Simulation summary

r2SCAN+rVV10 predicts that C12H10B2N2O2 in P21/c has a ΔHf of -0.27 eV/atom.